Simulation summary

BaSrZnP2 (space group Cmc2_1), temp. 300 K by r2SCAN+rVV10 → lattice thermal conductivity κL of an individual 100 nm crystallite along the a axis 1.7 W/m-K, b-axis lattice thermal conductivity of a single 100 nm grain 0.83 W/m-K, c-axis lattice thermal conductivity of a single 100 nm grain 1.2 W/m-K
BaSm2PtO5 (space group P4/mbm), at 600 K by r²SCAN → lattice thermal conductivity κL of an individual 100 nm crystallite along the a axis 1.6 W/m-K, b-axis lattice thermal conductivity of a single 100 nm grain 1.6 W/m-K, c-axis lattice thermal conductivity of a single 100 nm grain 2.0 W/m-K
HfTiS4 (space group P2/m), at 300 K by r2SCAN+rVV10 → lattice thermal conductivity κL of an individual 100 nm crystallite along the a axis 2.1 W/m-K, b-axis lattice thermal conductivity of a single 100 nm grain 4.0 W/m-K, c-axis lattice thermal conductivity of a single 100 nm grain 0.75 W/m-K
Y2V2O7 (space group P-1), temp. 600 K by r2SCAN+U → lattice thermal conductivity κL of an individual 100 nm crystallite along the a axis 2.7 W/m-K, b-axis lattice thermal conductivity of a single 100 nm grain 2.6 W/m-K, c-axis lattice thermal conductivity of a single 100 nm grain 2.8 W/m-K